Computed values

tetragonal V5CrRu4 (P4/mmm); r²SCAN; log moment slope with log volume 6.80; hydrostatic bulk modulus 215 GPa
cubic ScCoRuAl (F-43m); r²SCAN; log moment slope with log volume 6.91; hydrostatic bulk modulus 131 GPa
Y6AuBi2 (P-62m); r²SCAN+rVV10; log moment slope with log volume 0.52
Fe2Pd6Ga (Fmmm); r²SCAN; log moment slope with log volume 0.21; hydrostatic bulk modulus 170 GPa
tetragonal GdCoGa5 (P4/mmm); r²SCAN; log moment slope with log volume 0.06; hydrostatic bulk modulus 94.6 GPa
Ti5CrIr4 (P4/mmm); r²SCAN; log moment slope with log volume 7.86; hydrostatic bulk modulus 209 GPa
tetragonal Y2NiIr3Si4 (P-4m2); r²SCAN; log moment slope with log volume 3.37; hydrostatic bulk modulus 176 GPa
V2Rh3Pd (Cmmm); r²SCAN; log moment slope with log volume 4.17; hydrostatic bulk modulus 240 GPa
rhombohedral SrLa6OsI12 (R-3); r²SCAN+rVV10; log moment slope with log volume 0.12; hydrostatic bulk modulus 16.9 GPa
Sr2CoPdAs4 (Amm2); r²SCAN; log moment slope with log volume 3.90; hydrostatic bulk modulus 68.7 GPa
monoclinic TiV (Pm); r²SCAN; log moment slope with log volume 1.84; hydrostatic bulk modulus 111 GPa
tetragonal Ti2NiRu (P4/mmm); r²SCAN; log moment slope with log volume 2.27; hydrostatic bulk modulus 193 GPa
trigonal FeNi3Ga2 (P-3m1); r²SCAN; log moment slope with log volume 0.65; hydrostatic bulk modulus 182 GPa
orthorhombic YSc2Se (Cmcm); r²SCAN; log moment slope with log volume -0.11; hydrostatic bulk modulus 68.4 GPa
tetragonal Zr2CrCoIr2Al2 (P-4m2); r²SCAN; log moment slope with log volume 1.12; hydrostatic bulk modulus 169 GPa
Sc2FeGa3 (P63/mmc); r²SCAN; log moment slope with log volume 1.15; hydrostatic bulk modulus 96.4 GPa
tetragonal CoAuAl2 (P4/mmm); r²SCAN; log moment slope with log volume 1.13; hydrostatic bulk modulus 160 GPa
cubic V6RhSn (Pm-3); r²SCAN; log moment slope with log volume 17.1; hydrostatic bulk modulus 160 GPa
monoclinic La4Ti9Si4O30 (C2/m); r²SCAN+U; log moment slope with log volume 0.31; hydrostatic bulk modulus 147 GPa
tetragonal VRh5Zn4 (P4/mmm); r²SCAN; log moment slope with log volume 0.61; hydrostatic bulk modulus 204 GPa
monoclinic Fe2Pd6Ag (C2/m); r²SCAN; log moment slope with log volume 0.13; hydrostatic bulk modulus 166 GPa
Y3CP (Cmcm); r²SCAN; log moment slope with log volume 0.18; hydrostatic bulk modulus 89.3 GPa
orthorhombic TiTaCr (Imma); r²SCAN; log moment slope with log volume 6.06; hydrostatic bulk modulus 128 GPa
tetragonal Nb5Mo4Fe (P4/mmm); r²SCAN; log moment slope with log volume 2.99; hydrostatic bulk modulus 209 GPa
monoclinic TaVSe4 (C2/m); r²SCAN+rVV10; log moment slope with log volume 0.41; hydrostatic bulk modulus 32.2 GPa
monoclinic FePt8Cu2 (C2/m); r²SCAN; log moment slope with log volume 0.52; hydrostatic bulk modulus 238 GPa
Y2ScNi2 (C2/m); r²SCAN; log moment slope with log volume 0.21; hydrostatic bulk modulus 70.1 GPa
orthorhombic Sc4CoRh3 (Pmmm); r²SCAN; log moment slope with log volume 2.06; hydrostatic bulk modulus 135 GPa
hexagonal Gd6NiTe2 (P-62m); r²SCAN+rVV10; log moment slope with log volume 0.12
tetragonal EuMn4Al8 (I4/mmm); r²SCAN; log moment slope with log volume 0.82; hydrostatic bulk modulus 87.2 GPa
BiMn2PtO8 (Cmmm); r²SCAN+U; log moment slope with log volume 0.55; hydrostatic bulk modulus 206 GPa
Zr3MnIr2 (P4/mmm); r²SCAN; log moment slope with log volume 1.20; hydrostatic bulk modulus 145 GPa